Formula & Symmetry & Functional & Remark & Result \\
\hline
AuLuSSrTe$_{2}$ & Cmcm & r2SCAN & - & cell volume 651.0 Å³; number of atoms in the cell 24 \\
LuH2O2Cl & P21/m & HSE06 & - & cell volume 140.7 Å³; number of formula units Z 2 \\
B2 NiMn & Pm-3m & MACE-MPA-0 (machine-learned potential) & - & cell volume (Z = 1) 25.26 Å³ \\
GaPtSc & P$\bar{6}$2m & r2SCAN & - & cell volume (9 atoms) 155.2 Å³ \\
A15 trichromium silicide & - & PBEsol & - & cell volume (Z = 2) 89.03 Å³ \\
MnFe7 & Cmmm & r2SCAN & doubtful & cell volume (16 atoms) 195.0 Å³ \\
YNbO$_{4}$ (yttrium orthoniobate) & P2$_{1}$ & PBE & - & cell volume (12 atoms) 147.0 Å³ \\
Bi$_{2}$O$_{9}$Si$_{3}$ & P6$_{3}$/m & r2SCAN & - & cell volume (28 atoms) 385.2 Å³ \\
CuFe$_{4}$Hf$_{5}$ & P4/mmm & HSE06 & - & cell volume (Z = 1) 157.1 Å³ \\
Si$_{3}$Sn & P3m1 & LDA & - & cell volume 180.5 Å³; number of atoms in the cell 8 \\
MoTaNbC3 & P4mm & r2SCAN & - & cell volume 130.9 Å³; number of formula units Z 2 \\
BeZnBr4 & I222 & SevenNet-l3i5+D3(BJ) (machine-learned potential) & - & cell volume (Z = 2) 333.5 Å³ \\
DyOF & R-3m & r2SCAN & - & cell volume (hexagonal axes) 239.1 Å³; number of atoms in the cell 18; volume per atom 13.29 Å³ \\
CdV$_{2}$O$_{6}$ (cadmium metavanadate) & C2/m & CHGNet 0.3.0 (machine-learned potential) & - & cell volume 261.4 Å³; number of atoms in the cell 18; volume per atom 14.52 Å³ \\
Ga$_{2}$GeMgO$_{6}$ & P2$_{1}$/c & r2SCAN & - & cell volume 426.4 Å³; number of formula units Z 4 \\
Cu$_{2}$SeSnTe$_{3}$Zn & P1 & HSE06 & - & cell volume 220.4 Å³; number of atoms in the cell 8 \\